First-principles data

With GGA-PBEsol, we obtain for InMgSrRb (F-43m) a lowest zone-center optical phonon frequency (negative if imaginary) of 46.60 1/cm.

Calculations on Au₂YGe₂ (I4/mmm) with GGA-PBEsol yield a lowest zone-center optical phonon frequency (negative if imaginary) of 21.39 1/cm.